| Crystal | Space group | System | Functional | Remark | Result |
|---|---|---|---|---|---|
| CdCu₂SSiTe₃ | #8 | - | r2SCANh | - | net magnetic moment μ 0.00 μB/atom |
| CdNi₄Sc | #216 | - | r2SCAN meta-GGA | - | G-modulus 77.1 GPa; E-modulus 199 GPa; Poisson's coefficient ν 0.29; ρ 8.23 g cm⁻³; bulk modulus B 161 GPa; universal anisotropy index A^U 0.11 |
| CFe₃ | #182 | neutral B interstitial, relative to the pure elements, supercell of 24 atoms | PET-OMat-S (machine-learned potential) | - | ΔEf 0.88 eV |
| Cs₂NpO₂S₂ | #12 | - | r2SCAN+rVV10 shifted to the HSE06 gap | - | RI (long-wavelength limit) 2.12; electronic part of the relative permittivity (εel) 4.48; real part of the complex refractive index at 589 nm 2.35; optical birefringence (λ → ∞) 0.351; refractive-index anisotropy at 589 nm 0.703; photon energy hν at the 1 per micron onset of direct absorption 2.45 eV |
| Y2HfIr2In3 | Amm2 | - | r2SCAN meta-GGA | - | volume-normalized absorption cross section of a small nanosphere in water (400–700 nm) 17 μm²/μm³; volume-normalized absorption cross section of a small nanosphere in water (700–1350 nm) 4.6 μm²/μm³ |
| YFeW2O8 | P-1 | - | r2SCAN+U | - | average electron effective mass 5.50 mₑ |
| ordered In₀.₄Al₀.₆As₀.₄Sb₀.₆ | #160 | - | TASK | - | average electron effective mass 0.09 mₑ |
| H₂MnO₇P₂ | #15 | at a temperature of 600 K | r2SCAN+U | - | median free path of the heat carriers 6.7 nm; median group velocity vg of the heat carriers 2.8 km s⁻¹; thermal-conductivity-weighted median phonon lifetime 2.1 ps |
| Fe₃Ge₂O₈ | #14 | at a temperature of 600 K | r2SCAN+U | - | 100 × F_cubic/F_harmonic at classical thermal displacements 22; 100 × τ_4ph⁻¹/τ_total⁻¹ for heat-carrying modes 6; percentage of lattice thermal conductivity from wave-like tunnelling 23 |
| HfPd9Ag2 | P4/mmm | - | r2SCAN meta-GGA | - | G-modulus 53.4 GPa; E-modulus 145 GPa; Poisson's coefficient ν 0.36; ρ 12 g cm⁻³; bulk modulus B 167 GPa; universal anisotropy index A^U 1.4 |
| a-Ge₁₀As₁₁Sb₁₈Se₆₁ (at.%) | - | - | r2SCAN+D3 | a learned potential made the glass | formation energy per atom (ΔEf) -0.154 eV per atom |
| Bi₂FeZr₆ | #189 | - | r2SCAN meta-GGA | - | single-crystal elastic constant C11 175 GPa; single-crystal elastic constant C12 86.0 GPa; single-crystal elastic constant C13 78.6 GPa; single-crystal elastic constant C33 119 GPa; single-crystal elastic constant C44 71.7 GPa |
| N₂Sr₃ | #148 | - | r2SCAN meta-GGA | - | vibrational free energy at 50 K 36 meV/atom; vibrational free energy at 100 K 33 meV/atom; vibrational free energy at 200 K 16 meV/atom; vibrational free energy at 298 K -12 meV/atom; vibrational free energy at 600 K -138 meV/atom; vibrational free energy at 1000 K -364 meV/atom |
| BeF₄InRb | #11 | - | r2SCAN meta-GGA | - | effective hole mass parallel to b 0.72 mₑ; hole effective mass along [100] 1.1 mₑ |
| O₄SiZn₂ | #36 | - | HSE06 hybrid DFT | - | ω_max(Γ) of the simulation cell 840.7 cm^-1 |
| AuBa₂GaN | #11 | - | r2SCAN+rVV10 | - | reflection dip wavelength λ_dip 550 nm; dip reflectivity R_dip 27 % |
| Al₄Co₃Ni | #156 | - | DFT (PBEsol) | - | mean density of states in a window of roughly ±0.2 eV centred on EF 0.920 states/eV per atom; spin polarisation in the vicinity of the Fermi level -41.01 %; largest atomic spin magnetic moment 1.345 μB |
| Cu₄Na₂S₃ | #12 | Ni incorporated on the Cu sublattice, 4i site at (0.47, 0, 0.87), under the growth conditions most favorable for the defect | r2SCAN with HSE06 band edges | further charges may be stable | ΔEf(q = +1) with the Fermi energy at the VBM 1.11 eV; ΔEf(q = 0) with the Fermi energy at the VBM 0.29 eV; ΔEf(q = -1) with the Fermi energy at the VBM 1.30 eV |
| Mg₆O₈Zr | #225 | - | r2SCAN meta-GGA | - | formation enthalpy -3.05 eV per atom |
| PtSiZr | #62 | valence-band holes | r2SCAN + spin-orbit coupling | The undoped crystal's own electrons and holes change the coefficient by 10 μV/K or more up to 10²¹ per cm³ at 300 K, up to 10²¹ at 600 K and up to 10²¹ at 900 K, and the second set's often at heavier doping and lower temperature too. Those values, of which some even have their sign reversed, hang on the overlap, and on giving electrons and holes the same relaxation time. HSE06 gives these bands no gap | maximum PF/τ at 300 K 10 ×10¹⁰ W/(m K² s); maximum PF/τ at 600 K 12 ×10¹⁰ W/(m K² s); maximum PF/τ at 900 K 7.0 ×10¹⁰ W/(m K² s) |
| BaO₂Zn | #63 | - | r2SCAN meta-GGA | - | electron DOS effective mass 0.36 mₑ; effective conduction band density of states (300 K) 5.4e+18 cm^-3; energy difference between the first and second conduction bands 1.22 eV; hole eff. mass 2.1 mₑ; hole DOS effective mass 5.3 mₑ; VB effective density of states at 300 K 3e+20 cm^-3 |
| Br₆Na₃Sc | #163 | - | DFT (PBEsol) | - | theoretical direct gap Eg,dir 3.408 eV |
| δ-GeS₂ | - | valence-band holes | r2SCAN + spin-orbit coupling | - | maximum PF/τ at 300 K 9.6 ×10¹⁰ W/(m K² s); maximum PF/τ at 600 K 9.8 ×10¹⁰ W/(m K² s); maximum PF/τ at 900 K 9.7 ×10¹⁰ W/(m K² s) |
| CuPd₅Ti₄ | #123 | - | r2SCAN meta-GGA | - | electric field gradient Vzz at Cu 5.27 ×10²¹ V/m²; asymmetry parameter of the electric field gradient at Cu 0.00; magnitude of CQ(Cu) 28.0 MHz; highest ν_NQR(Cu) 14.0 MHz |